With PET-OMat-S (machine-learned potential), we obtain for LiMgHgP [F-43m] a conventional cell volume of 296.8 Å³ and a number of atoms in the cell of 16.